Simulation summary

* ordered GeSe₀.₅Te₀.₅ (space group R-3m): PBE volume of the unit cell (hexagonal axes, 24 atoms) 597.0 Å³
* Sr3Sn2O7 (space group I4/mmm): rigid-ion Morse (force field) volume of the unit cell 345.3 Å³, number of atoms in the cell 24
* SiN₂ (space group Pa-3): SCAN volume of the unit cell 87.37 Å³, number of formula units Z 4
* TlSe-type InGaSe2 (space group I4/mcm): PET-OMat-S (machine-learned potential) volume of the unit cell 429.0 Å³, number of formula units Z 4
* Ba₆Mn₅V₂O₃(PO₄)(P₂O₇)₅ (space group P1): r2SCAN+U volume of the unit cell (Z = 1) 875.2 Å³, volume per atom 13.26 Å³
* ordered Cd₀.₅Zn₀.₅Se₀.₅Te₀.₂₅S₀.₂₅ (space group P3m1): PBEsol volume of the unit cell (8 atoms) 205.3 Å³
* Pb₂ScTaO₆ (space group Pmm2): SCAN (remark: doubtful: the cell isn't fully relaxed) volume of the unit cell 136.8 Å³, number of atoms in the cell 10
* Hg4S2SeTe (space group I-42m): vdW-DF-C09 volume of the unit cell 461.3 Å³, number of formula units Z 2